Calculations on SrPdNiAl5 (Imm2) with PBEsol yield a volume of the unit cell (16 atoms) of 286.4 Å³.

With PBEsol, we obtain for TiGe (Fm-3m) a volume of the unit cell of 135.1 Å³, a number of atoms in the cell of 8 and a volume per atom of 16.89 Å³.

With PET-OMat-S (machine-learned potential), we obtain for TiV2Mo (Immm) a volume of the unit cell of 118.8 Å³, a number of atoms in the cell of 8 and a volume per atom of 14.85 Å³.

With AM05, we obtain for CrWN2 (Imm2) a volume of the unit cell (8 atoms) of 72.60 Å³.

With PBEsol, we obtain for Mn4GaAlN2 (P-6m2) a volume of the unit cell of 83.47 Å³ and a number of formula units Z of 1.

Calculations on SnSiGe8C2 (Cm) with AM05 yield a volume of the unit cell of 477.4 Å³ and a number of formula units Z of 2.

Calculations on Fe2ThUO6 (Pmc21) with r²SCAN+U yield a volume of the unit cell (20 atoms) of 247.8 Å³ and a volume per atom of 12.39 Å³.

Calculations on hexagonal La2O2S (P-3m1) with HSE06+D3 yield a volume of the unit cell (5 atoms) of 95.15 Å³.